Q: What does DFT-r2SCAN give for Ge3SiO8 (Cmmm)?
A: The magnetization M is 0.0 μ_B/atom.

Task: estimate the DFT-r2SCAN result for orthorhombic La2NiC4 (Ibam, No. 72).
Answer: volume per atom 15 Å3/atom

Q: What does r2SCAN+D3(BJ) give for monoclinic C2I4O2Pt2 (C2/c, No. 15) (-2.25% biaxial strain in the (001) plane, other dimensions held)?
A: The computed minimum vertical band gap is 1.889 eV.

Task: estimate the PBEsol+SOC result for Ti5Cu3 (P4/mmm).
Answer: N(E) within ~0.2 eV of EF 0.813 states/eV per atom

Q: What does r2SCAN+rVV10 give for triclinic C2H3KN8O2 (P-1, No. 2)?
A: The m* of holes at 4° from the a-axis is 4.4 m_0 and the hole effective mass at 8° from the c axis is 9.9 m_0.

Task: estimate the r2SCAN+rVV10 result for triclinic FrBi2S4 (P-1, No. 2).
Answer: S–S nearest-neighbor distance 2.08 angstrom, shortest Bi–S bond length 2.56 angstrom and shortest Fr–S bond length 3.52 angstrom

Task: estimate the DFT-HSE06 result for F at the O position paired with N at the O position in rhombohedral perovskite lanthanum aluminum oxide (remark: the host may rearrange around F_O–N_O(+2)).
Answer: pair binding energy (positive = bound) for F_{O}^+ + N_{O}^+ → (F_{O}-N_{O})^2+ 0.08 eV

Task: estimate the r2SCAN shifted to the HSE06 gap result for orthorhombic Ca4Si3O9(OH)2 (Ama2, No. 40).
Answer: direct absorption onset at α = 1 μm⁻¹ 7.05 eV, computed energy difference ΔE (absorption onset minus band gap) 0.45 eV, direct absorption onset at α = 10 μm⁻¹ 8.02 eV, direct-transition absorption coefficient α(589 nm) 0.00 per μm and photovoltaic efficiency limit of a 0.5 μm film from direct optical transitions 0.0 %

Q: What does DFT-r2SCAN give for monoclinic Nb3Ni5Sb5 (C2, No. 5)?
A: The E_hull is 0.0 meV per atom, the cohesive energy Ec is 4.62 eV atom⁻¹, the mass per unit volume is 7.71 g cm⁻³ and the E_form (SOC) is -0.364 eV atom⁻¹.

Q: What does DFT-r2SCAN give for monoclinic PtGeO4 (P2/m, No. 10)?
A: The volume per atom is 10 Å3/atom.

Task: estimate the DFT-r2SCAN result for monoclinic AuP2 (C2/c, No. 15).
Answer: orbital-resolved DOS at EF for Au 5d (eV⁻¹ per Au atom) 0.21 and orbital-resolved DOS at EF for P 3p (eV⁻¹ per P atom) 0.32

Q: What does DFT-r2SCAN give for tetragonal ZrCoNiGaAl4 (I4mm, No. 107) (remark: the magnetic order is undecided)?
A: The maximum local magnetic moment is 0.96 μB, the magnetisation μ0M is 0.00 T, the magnitude of the spin polarisation P at the Fermi energy is 0.00 % and the FM stabilisation energy against the most favourable competing order is -3 meV per magnetic atom.

Task: estimate the r2SCAN+rVV10 with HSE06 band edges result for C at the As position in tetragonal cadmium diarsenide (I4122, No. 98) (in the growth that favours it most).
Answer: formation energy (EF = Eg/2) 3.21 eV

Q: What does DFT-r2SCAN give for tetragonal Na5Ho4Si4O16F (I-4, No. 82) (at 300 K)?
A: The lattice thermal conductivity is 1.8 W m⁻¹ K⁻¹, the lattice contribution to thermal conductivity in the isotopically pure limit is 1.8 W m⁻¹ K⁻¹, the lattice thermal conductivity at a grain size of 100 nm is 1.6 W m⁻¹ K⁻¹, the lattice thermal diffusivity (D_lat) is 0.71 mm²/s and the isochoric heat capacity per unit volume is 2.59 MJ/(m³ K).

Q: What does DFT-r2SCAN give for orthorhombic Pd5Ga3 (Pbam, No. 55)?
A: The R(450 nm) is 52 %, the R(550 nm) is 59 %, the R(633 nm) is 61 % and the R(650 nm) is 62 %.

Task: estimate the r2SCAN+rVV10 result for orthorhombic YAgTeSe (Cmm2, No. 35).
Answer: average electron effective mass 0.49 m_0

Task: estimate the HSE06+SOC result for tetragonal MgZrN2 (I41/amd, No. 141).
Answer: thermoelectric power of the undoped crystal at 900 K -380 μV K⁻¹

Task: estimate the r2SCAN+rVV10 result for rhombohedral K4La3UTe8 (R-3m, No. 166).
Answer: ab-plane hole mass 14 m_0

Task: estimate the r2SCAN+rVV10 result for Ba2Pt3AuBi4 (P-4m2).
Answer: volume per atom 27 Å3/atom

Q: What does DFT-r2SCAN give for Ta2N (P-31m)?
A: The orbital-resolved DOS at EF for Ta 5d (eV⁻¹ per Ta atom) is 0.39 and the orbital-resolved DOS at EF for N 2p (eV⁻¹ per N atom) is 0.036.

Task: estimate the DFT-r2SCAN result for Sc at the Hf position paired with the Li interstitial in monoclinic hafnium dioxide (remark: some electrons of Sc_Hf–Li_i(-1) may be the host's own; at or just beyond a band edge in HSE06).
Answer: (2-/-) thermodynamic transition level above the valence band edge 4.84 eV

Q: What does r2SCAN with HSE06 band edges give for the H interstitial in cubic double perovskite strontium aluminum niobate (in the growth that favours it most)?
A: The defect formation energy of the +1 charge state for EF at the valence band edge is -1.04 eV, the defect formation energy of the 0 charge state for EF at the valence band edge is 2.66 eV and the defect formation energy of the -1 charge state for EF at the valence band edge is 6.55 eV.

Q: What does DFT-r2SCAN give for Na3Ca3GaP4 (P63mc) (at 600 K)?
A: The median free path of the heat carriers is 14 nm, the median group velocity vg of the heat carriers is 3.0 km s⁻¹ and the τ_median of heat-conducting phonons is 4.9 ps.

Q: What does DFT-r2SCAN give for orthorhombic La2Pt6AlSi (Pmmn, No. 59)?
A: The computed energy gap including spin-orbit interaction is 0.00 eV.